DFT results

According to PBEsol, cubic MgHf₃C₄ (Pm3̄m) has a wavenumber of the lowest-lying optical phonon at the Brillouin zone centre (negative if imaginary) of 129.0 cm^-1. At the PBEsol level, rhombohedral HgCd₄STe₄ (R3m) ((0001) biaxial strain, ε = -0.8%) shows a wavenumber of the lowest-lying optical phonon at the Brillouin zone centre (negative if imaginary) of 17.70 cm^-1.